DFT results

fluorite calcium fluoride (111)/monoclinic zinc metavanadate (001) interface | r2SCAN+rVV10 with HSE06 band edges | VBO (CaF2 relative to ZnV2O6) -2.73 eV | CBO (CaF2 relative to ZnV2O6) 3.18 eV
rhombohedral RbHoO2(10-14)/orthorhombic SrGd2O4(101) interface, fit 2 | r2SCAN+rVV10 with HSE06 band edges (remark: 4f levels left out) | VBO (RbHoO2 relative to SrGd2O4) 0.0285 eV | CBO (RbHoO2 relative to SrGd2O4) 0.00462 eV
F-43m AlAs(110) on Ia-3 In2O3(110) | r2SCAN+rVV10 with HSE06 band edges | VBO (AlAs relative to In2O3) 2.39 eV | CBO (AlAs relative to In2O3) 1.77 eV
cubic yttrium dititanate (110)/orthorhombic Y3TaO7(100) interface | r2SCAN+rVV10 with HSE06 band edges | VBO (Y2Ti2O7 relative to Y3TaO7) -0.732 eV | CBO (Y2Ti2O7 relative to Y3TaO7) -1.30 eV
cubic argon(110)/cubic ruthenium monosilicide (110) interface | r2SCAN+rVV10 with HSE06 band edges | VBO (Ar relative to RuSi) -5.63 eV | CBO (Ar relative to RuSi) 4.09 eV
tetragonal cadmium silicon arsenide (101)/cubic lead selenide (100) interface | r2SCAN+rVV10 with HSE06 band edges | VBO (CdSiAs2 relative to PbSe) -0.44 eV
C2/c BiO2(111) on C2/c Nb2O5(111) | r2SCAN+rVV10 with HSE06 band edges | VBO (BiO2 relative to Nb2O5) 0.118 eV | CBO (BiO2 relative to Nb2O5) -1.68 eV
orthorhombic potassium peroxide (010)/rock-salt magnesium oxide (100) interface | r2SCAN+rVV10 with HSE06 band edges | VBO (KO relative to MgO) 1.14 eV | CBO (KO relative to MgO) -1.31 eV
orthorhombic lanthanum yttrium oxide (001)/half-Heusler HoNiSb(110) interface | r2SCAN+rVV10 with HSE06 band edges (remark: 4f levels left out) | VBO (LaYO3 relative to HoNiSb) -3.97 eV | CBO (LaYO3 relative to HoNiSb) 1.97 eV
spinel magnesium scandium sulfide (110)/cubic silicon(110) interface | r2SCAN+rVV10 with HSE06 band edges | VBO (MgSc2S4 relative to Si) -1.87 eV | CBO (MgSc2S4 relative to Si) -0.377 eV
monoclinic lead sesquioxide (100)/cubic gallium arsenide (110) interface | r2SCAN+rVV10 with HSE06 band edges | VBO (Pb2O3 relative to GaAs) -0.75 eV | CBO (Pb2O3 relative to GaAs) -0.07 eV
P21/c SrNb2O6(010) on I4mm BaSrTi2O6(100) [perovskite (110)] | r2SCAN+rVV10 with HSE06 band edges | VBO (SrNb2O6 relative to BaSrTi2O6) -0.69 eV | CBO (SrNb2O6 relative to BaSrTi2O6) 0.52 eV
tetragonal thallium indium ditelluride (110)/hexagonal molybdenum ditelluride (0001) interface | r2SCAN+rVV10 with HSE06 band edges | VBO (TlInTe2 relative to MoTe2) 0.541 eV | CBO (TlInTe2 relative to MoTe2) 0.246 eV
X1-La2SiO5(010)/tetragonal tin dioxide (100) interface | r2SCAN+rVV10 with HSE06 band edges | VBO (La2SiO5 relative to SnO2) 1.03 eV | CBO (La2SiO5 relative to SnO2) 4.42 eV
trigonal MgO2H2(0001)/trigonal BaMg2Bi2(0001) interface | r2SCAN+rVV10 with HSE06 band edges | VBO (MgO2H2 relative to BaMg2Bi2) -4.96 eV | CBO (MgO2H2 relative to BaMg2Bi2) 1.01 eV
I-42d MgSiAs2(001) on I-42d ZnSnAs2(100) | r2SCAN+rVV10 with dielectric-dependent hybrid r2SCAN band edges (remark: not checked against measurements) | VBO (MgSiAs2 relative to ZnSnAs2) -0.56 eV | CBO (MgSiAs2 relative to ZnSnAs2) 0.79 eV